First-principles data

Q: What does r²SCAN give for GeSeTh (space group No. 139)?
A: The energy above hull is 0.0 meV/atom, the cohesive energy is 5.57 eV/atom, the states at Fermi level is 0.16 per eV per atom, the unenhanced Sommerfeld coefficient is 1.17 mJ/(mol K²), the density is 8.76 g/cm³ and the formation energy with spin-orbit coupling is -1.446 eV/atom.
In the lab, GeSeTh (phase not stated) shows a density of 8.75 g/cm³ (tetragonal, experimental density).

Q: What does r²SCAN give for Pd<sub>2</sub>ZnAl<sub>8</sub> intermetallic (space group No. 12)?
A: The energy above hull is 54 meV/atom, the cohesive energy is 3.81 eV/atom, the states at Fermi level is 0.21 per eV per atom, the unenhanced Sommerfeld coefficient is 5.4 mJ/(mol K²) and the density is 4.73 g/cm³.

Q: What does r²SCAN give for Sc<sub>4</sub>MgCu<sub>5</sub> intermetallic (space group No. 123)?
A: The energy above hull is 20 meV/atom, the cohesive energy is 3.96 eV/atom, the states at Fermi level is 0.62 per eV per atom, the unenhanced Sommerfeld coefficient is 14.5 mJ/(mol K²) and the density is 5.20 g/cm³.

Q: What does r2SCAN+rVV10 give for ZrCl<sub>3</sub> (zirconium trichloride) (space group No. 193)?
A: The energy above hull is 9 meV/atom, the cohesive energy is 4.59 eV/atom, the states at Fermi level is 0.15 per eV per atom, the unenhanced Sommerfeld coefficient is 1.40 mJ/(mol K²) and the density is 3.13 g/cm³.
Measurements on ZrCl3 (hexagonal) find a density of 3 g/cm³.

Task: estimate the r²SCAN result for scandium nickel arsenide (Sc<sub>2</sub>Ni<sub>12</sub>As<sub>7</sub>) (space group No. 174).
Answer: energy above hull 0.0 meV/atom, cohesive energy 4.51 eV/atom, states at Fermi level 0.58 per eV per atom, unenhanced Sommerfeld coefficient 28.8 mJ/(mol K²) and density 7.96 g/cm³

Q: What does r²SCAN give for hafnium titanium arsenide (HfTi<sub>3</sub>As<sub>2</sub>) (space group No. 107)?
A: The energy above hull is 16 meV/atom, the cohesive energy is 5.31 eV/atom, the states at Fermi level is 0.50 per eV per atom, the unenhanced Sommerfeld coefficient is 7.02 mJ/(mol K²), the density is 7.86 g/cm³ and the formation energy with spin-orbit coupling is -0.951 eV/atom.

Q: What does r²SCAN give for VCuSb (space group I4/mmm)?
A: The energy above hull is 55 meV/atom, the cohesive energy is 3.83 eV/atom, the states at Fermi level is 0.50 per eV per atom, the unenhanced Sommerfeld coefficient is 3.57 mJ/(mol K²), the density is 7.80 g/cm³ and the formation energy with spin-orbit coupling is -0.126 eV/atom.

Q: What does r²SCAN give for ZrAuZn intermetallic (space group No. 189)?
A: The energy above hull is 9 meV/atom, the cohesive energy is 4.06 eV/atom, the states at Fermi level is 0.36 per eV per atom, the unenhanced Sommerfeld coefficient is 2.52 mJ/(mol K²), the density is 10.77 g/cm³ and the formation energy with spin-orbit coupling is -0.566 eV/atom.